DFT results

r2SCAN+rVV10 run on Rh3Pd2 (R-3m) finished: volume = 14.0 Å³/atom
r2SCAN+rVV10 run on IrZnGa (C2/c) finished: ΔHf = -0.40 eV per atom
r2SCAN+rVV10 run on Ta2NiSe4S2 (C2/m) finished: magnitude of e²qQ/h at the Ta site = 788 MHz, highest ν_NQR(Ta) = 151 MHz, principal component of the electric field gradient at the sulfur site = 4.90 ×10²¹ V/m², EFG asymmetry parameter η at the S site = 0.49, magnitude of e²qQ/h at the S site = 8.23 MHz, highest ν_NQR(S) = 4.28 MHz
PBEsol run on SbGaPAs (R3m) (remark: without LO-TO splitting) finished: maximum zone-center phonon frequency (no LO-TO splitting) = 365 cm⁻¹
r²SCAN run on SbO2F (Cc) finished: electron band mass = 0.49 m₀
r²SCAN run on La3Al3Ge2 (Cmcm) finished: interband ε2 averaged over 800–2500 nm = 27
r2SCAN+rVV10 run on Na2AgInBr6 (R3) finished: closest In–Br contact distance = 2.68 angstrom, closest Ag–Br contact distance = 2.78 angstrom, closest Na–Br contact distance = 2.88 angstrom
r²SCAN run on Au3Zn (I41/acd) finished: average partial charge on gold by Bader partitioning = -0.23 e, average partial charge on zinc by Bader partitioning = 0.69 e
r2SCAN+rVV10 run on Fm-3m Ni(100) on F-43m GaP(100) finished: shortest interatomic distance across the interface = 2.15 angstrom, interface dipole = -1.07 eV
r2SCAN+rVV10 with HSE06 band edges run on tetragonal MgSiAs2(001)/tetragonal CdGeAs2(100) junction, coincidence cell 3 (remark: not checked against measurements) finished: barrier height for holes going from MgSiAs2 to CdGeAs2 = -0.44 eV, barrier height for electrons going from CdGeAs2 to MgSiAs2 = 0.86 eV
r²SCAN run on V2MoRu (P4/mmm) finished: real part ε1 of the complex permittivity for 633 nm light = -2.7, dielectric loss factor ε″ at 633 nm wavelength = 36
HSEsol run on NbPd, (100) film, about 9 Å thick (on the ordered crystal's own axes), with Hf for the outermost Nb finished: electronic DOS in a window of about ±0.2 eV centered on the Fermi energy = 0.508 states/eV per atom
r2SCAN+rVV10 and r2SCAN run on SrSnOTe (Pnma) finished: electron–LO-phonon coupling constant αe = 1.89, e⁻ polaron binding energy = 45 meV, Fröhlich polaron coupling constant for holes = 1.85, polaron binding energy Ep (holes) = 43 meV, averaged LO-phonon energy ELO = 23 meV
r²SCAN run on Y2CrAgC (P4/mmm) finished: average Bader volume of Y = 16.1 Å3, average Bader volume of Cr = 17.7 Å3, average Bader volume of Ag = 32.1 Å3, average Bader volume of C = 16.2 Å3
r2SCAN+rVV10 run on ordered Sn0.125Si0.875 (I-42m) finished: density = 3.04 g/cm³, energy above the convex hull of competing phases = 59 meV per atom, cohesion energy = 4.59 eV per atom
r2SCAN+U run on Ni6OF11 (Cm) finished: stiffness matrix element C11 = 209 GPa, stiffness matrix element C12 = 59.5 GPa, stiffness matrix element C13 = 113 GPa, stiffness matrix element C22 = 232 GPa, stiffness matrix element C23 = 63.6 GPa, stiffness matrix element C33 = 207 GPa